Calculated properties

Co6Hf4InMg3 in No. 6 | vdW-DF2 | formation energy per atom -0.18 eV/atom
Cu3V(PO4)4 in Pm | r2SCAN meta-GGA | Drude plasma frequency 0.74 eV | v_F,rms 1.77 ×10⁵ m/s | ρλ 174 ×10⁻¹⁶ Ω m² | ħω_p,min 0.02 eV | largest principal plasma frequency 1.06 eV | electrical resistivity times electron mean free path (ρ·λ) for transport along the best axis 81.8 ×10⁻¹⁶ Ω m²
AlB8 in No. 14 | r2SCAN meta-GGA | V/N 7.9 Å³/atom
TaFr2Br6 in No. 225 | r2SCAN+rVV10 | shortest Ta–Br distance 2.58 angstrom | shortest Fr–Br distance 3.82 angstrom
phi-In2Ag in No. 140, at 0.5 GPa | HSE06 hybrid DFT | density of states within about 0.2 eV of the Fermi energy 0.322 states/eV per atom
NpAc6O12 in No. 148 | r2SCAN meta-GGA | Np spin moment magnitude (with SOC) 0.96 Bohr magnetons | net spin magnetisation including spin-orbit coupling 0.94 μB per formula unit
Ir4Rh3 in No. 139 | r2SCAN meta-GGA | shear modulus G 206 GPa | tensile modulus 514 GPa | Poisson's ratio ν 0.24 | density 18.3 g/cm³ | bulk modulus B 335 GPa | universal elastic anisotropy (A_U) 0.19
Ti3Si in No. 86, (001) slab, top layer Si (out of TiSi), then Ti (out of TiSi) and Ti | r2SCAN meta-GGA | mean in-plane tensile surface stress 1.3 N/m
KCeAgTe4 in Pmmn | r2SCAN+rVV10 | occupied Ce 4f band centre relative to E_F -0.50 eV | tellurium 5s occupation number per atom 1.8 | occupied Te 5s band centre relative to E_F -11.08 eV | tellurium 5p occupation number per atom 4.4 | occupied Te 5p band centre relative to E_F -2.65 eV
layered lithium cobalt oxide in No. 166 | two-component LDA | perfect-crystal positron annihilation lifetime 127 ps
Pt8Ti in No. 139 | r2SCAN meta-GGA | net magnetic moment μ 0.00 μB per atom
hexagonal cadmium sulfide | r2SCAN+rVV10 | bulk modulus 63 GPa [expt.: bulk modulus 59 GPa (hexagonal, polycrystal, 293 K)]
ordered Mg0.75Hg0.25Te in No. 215, at 4 GPa | rSCAN | calculated energy gap 1.79 eV
alpha-calcium fluoride, La–Na complex (La_Ca–Na_Ca) | HSE06 hybrid DFT | pair binding energy for Fermi level at the host's own trapped hole's level (positive = bound) -0.07 eV | pair binding energy for Fermi level in the middle of the gap (positive = bound) 0.59 eV | pair binding energy for neutral pair from neutral constituents (positive = bound) 8.00 eV
ordered WSe1.25Te0.75 in No. 156 | DFT-LDA | calculated E_g^dir 0.659 eV
Ba2Pt3ZnSi4 in P-4m2 | r2SCAN meta-GGA | average QTAIM charge of Ba 1.25 e | average QTAIM charge of Pt -1.41 e | average QTAIM charge of Zn 0.17 e | average QTAIM charge of Si 0.39 e